{"compound": "orthorhombic In2Te3", "space_group": "Imm2", "method": "PBE+D3(BJ)", "volume of the conventional unit cell (10 atoms) [Å³]": 352.6}
{"compound": "rhombohedral YSc3Ru6Ni2", "space_group": "R3m", "method": "SOGGA11", "unit cell volume (hexagonal axes, 36 atoms) [Å³]": 588.2, "volume per atom [Å³]": 16.34}
{"compound": "rhombohedral ZnHg6Te7", "space_group": "R3m", "method": "HISS", "unit cell volume (hexagonal axes) [Å³]": 1415, "number of atoms in the cell": 42}
{"compound": "cubic BAs", "space_group": "F-43m", "method": "DFT (PBEsol)", "volume of the conventional unit cell [Å³]": 109.2, "number of atoms in the cell": 8}
{"compound": "hexagonal KS", "space_group": "P-62m", "method": "DFT (PBE)", "unit cell volume [Å³]": 377.9, "number of atoms in the cell": 12}
{"compound": "cristobalite-type BPO4", "space_group": "I-4", "method": "DFT (PBEsol)", "conventional cell volume (Z = 2) [Å³]": 128.3}
{"compound": "hexagonal BaGeAs", "space_group": "P-6m2", "method": "DFT-LDA", "unit cell volume [Å³]": 81.34, "number of formula units Z": 1}
{"compound": "monoclinic CoNiGeSi", "space_group": "Pm", "method": "DFT (PBE)", "unit cell volume (Z = 2) [Å³]": 101.7, "volume per atom [Å³]": 12.72}
{"compound": "hexagonal TaMn2", "space_group": "P63/mmc", "method": "rev-vdW-DF2", "unit cell volume [Å³]": 155.2, "number of formula units Z": 4}
{"compound": "tetragonal NiFeSe2", "space_group": "P-4m2", "method": "rVV10", "remark": "not the ground state", "volume of the unit cell [Å³]": 75.38, "number of atoms in the cell": 4, "volume per atom [Å³]": 18.84}
{"compound": "triclinic BaZrNbSe5", "space_group": "P1", "method": "r2SCAN meta-GGA", "volume of the conventional unit cell [Å³]": 1860, "number of atoms in the cell": 64}
{"compound": "trigonal CoNiP2", "space_group": "P-3m1", "method": "SevenNet-0 (machine-learned potential)", "unit cell volume (Z = 1) [Å³]": 47.83}